Simulation summary

Q: What does PBE give for WC-type TaC?
A: The cell volume is 22.93 Å³ and the number of formula units Z is 1.

Task: estimate the r2SCAN result for NiPtSi4 (space group P4/mmm).
Answer: volume of the unit cell 87.16 Å³ and number of atoms in the cell 6

Q: What does HSE06 give for Cd2HgC3N6 (space group C2/m)?
A: The cell volume V (24 atoms) is 328.4 Å³.

Q: What does r2SCAN give for Na2MgSnSe4 (space group I-4)?
A: The unit cell volume is 471.0 Å³ and the number of formula units Z is 2.

Q: What does PBEsol give for Mg4CdHg5Te10 (space group C2)?
A: The conventional cell volume is 1359 Å³, the number of formula units Z is 2 and the volume per atom is 33.98 Å³.

Q: What does r2SCAN give for RbRu2O6 (space group P-31m)?
A: The unit cell volume is 144.9 Å³ and the number of atoms in the cell is 9.

Task: estimate the r2SCAN result for Hf2GeO6 (space group P-1).
Answer: unit-cell volume 197.3 Å³ and number of formula units Z 2

Task: estimate the LDA result for Bi2S2ICl (space group Pm).
Answer: conventional cell volume 174.3 Å³, number of formula units Z 1 and volume per atom 29.06 Å³